DFT results

crystal; space group; system; theory; remark; result
Cu3 P2 Y1; #164; (11-20) surface plane, d_slab = 5.9 Å; r²SCAN; -; "average distance from each atom to its closest neighbor 2.433 Å; z_max − z_min of the slab's atomic positions 4.283 Å; minimum interatomic distance 2.315 Å"
Hg3MoTe2F6; C2/m; -; r2SCAN+U+rVV10; -; electron effective mass m* 0.92 mₑ
C1 Mo3 N1 Nb1; #44; -; rev-vdW-DF2; -; DOS near E_F (about ±0.2 eV) 0.415 states/eV per atom
Mn4 Sc1 W1; #216; -; r²SCAN; -; "volume dependence of the magnetic moment, ∂ln m/∂ln V 1.56; inverse volume compressibility 92.6 GPa"
Bi1 O8 Si2 Zr1; #119; -; r²SCAN; -; "mean Bader basin volume V_Bader of Bi 13.4 Å³; mean Bader basin volume V_Bader of Zr 9.8 Å³; mean Bader basin volume V_Bader of Si 2.9 Å³; mean Bader basin volume V_Bader of O 13.8 Å³"
C1 Sn1; #225; -; r2SCAN+rVV10; -; magnetic moment 0.00 μB/atom
Gd1 Ge2 Ir1; #71; -; r²SCAN; -; B_0 131 GPa
Cs2 Fe1 H6 Na1; #164; -; r²SCAN; -; "convex hull distance ΔE_hull 1 meV atom⁻¹; cohesive energy E_c 2.32 eV atom⁻¹; volumetric mass density 3.13 g cm⁻³"
Ca3NiGa3Si2; P-62m; -; r²SCAN; -; "Ni quadrupolar coupling magnitude 15.3 MHz; highest Ni NQR frequency 7.66 MHz; EFG tensor eigenvalue V_zz for Ga -5.94 ×10²¹ V/m²; asymmetry parameter of the electric field gradient at Ga 0.02; Ga quadrupolar coupling magnitude 24.6 MHz; highest Ga NQR frequency 12.3 MHz"
Ga1 O6 Tm3; #36; Ruᵢ; r2SCAN, against HSE06's band edges; 4f levels left out; "E_C − E_D 2.00 eV; acceptor ionization energy ΔE_A from the valence band edge 5.06 eV; depth ΔE of the deepest defect level from the closer of E_c and E_v 2.53 eV"
Fe1 O20 Ru4 Sr10; #87; -; r2SCAN+U; -; "elastic tensor component C11 246 GPa; elastic tensor component C12 91.1 GPa; elastic tensor component C13 86.1 GPa; elastic tensor component C33 242 GPa; elastic tensor component C44 64.7 GPa; elastic tensor component C66 90.0 GPa"
LaRu2CP; Cmcm; -; r²SCAN; -; ΔH_f -0.71 eV atom⁻¹
Au1 Ca2 N1; #160; -; r²SCAN; -; "convex hull distance ΔE_hull 24 meV atom⁻¹; cohesive energy E_c 3.99 eV atom⁻¹; volumetric mass density 6.01 g cm⁻³; heat of formation with spin-orbit effects included -0.872 eV atom⁻¹"
Fm-3m NaBr(110) on P-421m AgYTe2(001), fit 2; -; -; r2SCAN+rVV10 with HSE06 band edges; -; "valence-band offset (NaBr minus AgYTe₂) -3.40 eV; conduction-band offset (NaBr minus AgYTe₂) 0.505 eV"
Ba1 Bi2 Mg1 Sr1; #36; -; r2SCAN+rVV10; -; "upper limit of the phonon spectrum 249 1/cm; highest zone-center longitudinal optical phonon frequency 239 1/cm; average phonon frequency 104 1/cm; Debye temperature from the first moment of the phonon density of states 199 K; largest gap in the vibrational density of states (VDOS) 21 1/cm; phonon zero-point energy E_ZP 19.3 meV atom⁻¹"
Cl3 Co1 Li1; #11; -; r2SCAN+U+rVV10; -; average spin moment m_s per Co site including the moments it induces 3 μ_B